Formula  Space group  System  Functional  Remark  Result  measured
rock salt AlN  -  -  GW (G₀W₀@PBE)  -  computed band gap 6.19 eV  AlN (wurtzite, P63mc): band gap 6.2 eV (298 K)
RuAl3  P42/mnm  -  r2SCAN meta-GGA  -  density 4.38 g/cm³; energy above competing phases 79 meV/atom; cohesive energy 4.79 eV/atom  -
CrSiP2N6  Cm, #8  -  r2SCAN meta-GGA  -  formation energy -0.58 eV/atom  -
RbHgF3  P63/mmc, #194  -  r2SCAN meta-GGA  -  computed least direct gap 3.73 eV  -
SrMg2Bi2  P-3m1, #164  -  DFT (PBE)  -  formation energy -0.62 eV/atom  -
ZrMoNi2Ga2  P-62m, #189  -  DFT (PBE)  -  net magnetic moment 0.00 μB/atom  -
monoclinic LiVO3  C2/c  -  r²SCAN+rVV10  -  volume 11.4 Å³/atom  -
Al3P2Sb  I-4m2, #119  biaxial ε∥ = +0.8%, (001) plane  DFT (PBEsol)  -  volume 23.3 Å³/atom  -
La3GeN  P4/mmm, #123  -  r2SCAN meta-GGA  -  formation energy -0.97 eV/atom  -
Ac2CoNpO6  P21/c, #14  -  r2SCAN meta-GGA  the magnetic order is undecided  largest atomic moment 2.62 μB; magnetisation 0.47 T; lead of parallel spins over the best other order 0.0 meV per magnetic atom  -
AlMoC2  P-6m2, #187  -  r2SCAN meta-GGA  -  volume 11.5 Å³/atom  -
YFe2SiC  Cmcm, #63  wavelength: 633, thickness: 10  DFT (PBEsol)  -  least plasma energy over polarisations 2.03 eV; reflectance at 633 nm 49 %; plasmonic quality −ε1/ε2 at 633 nm 0.00; lightness L* 75; redness a* 1; yellowness b* 1  -
(10-10)-oriented wurtzite MgO surface  -  d_slab = 11.4 Å  HSE06 hybrid DFT  -  computed band gap 4.35 eV  bulk MgO (Fm-3m): band gap 7.8 eV (direct)
(11-20)-oriented ordered Al0.5In0.5N surface  R-3m, #166  d_slab = 9.2 Å  r2SCAN meta-GGA  doubtful: it includes the strain energy of another functional's geometry  surface energy 2.00 J/m2  -
GdNiO3  R-3c  -  r2SCAN meta-GGA  -  formation energy -2.44 eV/atom  -
Rb4Ga4Sn19  P-43n, #218  -  r²SCAN+rVV10  -  formation energy -0.24 eV/atom  -
NaCa4(BO3)3  Ama2, #40  -  r2SCAN meta-GGA  -  formation energy -3.01 eV/atom  -
MgGe(BO3)2  P2/c, #13  -  r2SCAN meta-GGA  -  formation energy -2.43 eV/atom  -
Rb2Na3TlSe4  P42/nnm, #134  treated as non-magnetic  r²SCAN+rVV10  -  formation energy -1.09 eV/atom  -
Mg6CoGe2H6  I4/mmm, #139  -  r2SCAN meta-GGA  -  formation energy -0.28 eV/atom  -
RuCuAl2  P4/mmm, #123  -  DFT (PBEsol)  without LO-TO splitting  highest zone-center phonon frequency 412 cm-1  -
(111)-oriented Cs2SnI6 surface  Fm-3m, #225  d_slab = 13.3 Å  DFT (PBEsol)  -  surface electron affinity 5.37 eV  -
SrZnBr4  I-42m, #121  -  r²SCAN+rVV10  -  density 4.23 g/cm³; energy above competing phases 34 meV/atom; cohesive energy 3.28 eV/atom  -
Li5CuO2(O2)2  C2/m, #12  -  DFT (PBE)  -  volume 8.9 Å³/atom  -
PbHCl  P4/nmm, #129  -  DFT (PBEsol)  -  elastic constant C13 36.14 GPa; elastic constant C33 51.54 GPa; elastic constant C44 24.36 GPa; Poisson's ratio (Hill average) 0.298; longitudinal speed of sound in a polycrystal 3.258 km/s; transverse speed of sound in a polycrystal 1.746 km/s  -
CsSnCl3  R-3c, #167  -  HSE06 hybrid DFT  -  computed band gap 1.39 eV  CsSnCl3 (phase not stated): optical gap 2.88 eV (optical transmission)
Sc2BiSbSe4Te2  Cm, #8  two-dimensional (2D) nanosheet, 2 ML  PBE+D3(BJ)  -  cleavage energy 0.71 J/m2  -
SnBiAsTe  R3m  -  r²SCAN+rVV10  -  density 7.49 g/cm³; cohesive energy 3.04 eV/atom; states at Fermi level 0.02 per eV per atom  -
Cu5SbAsO10  P1, #1  -  r2SCAN meta-GGA  -  largest spin moment on one atom 0.688 μB  -
SrPd9P5  P63/mmc, #194  -  r2SCAN meta-GGA  -  density 7.86 g/cm³; energy above competing phases 61 meV/atom; cohesive energy 4.29 eV/atom; states at Fermi level 0.47 per eV per atom  -
KNa2Ag2Cl5  I4/mmm, #139  -  r2SCAN meta-GGA  -  net magnetic moment 0.00 μB/atom  -
KHgBi  P63mc, #186  treated as non-magnetic  HSE06 hybrid DFT  -  density 6.59 g/cm³  -